r²SCAN run on griceite (LiF) finished: conventional cell volume = 63.36 Å³, number of formula units Z = 4
SevenNet-0 (machine-learned potential) run on TiNbAu (space group P4/nmm, #129) finished: conventional cell volume (6 atoms) = 105.4 Å³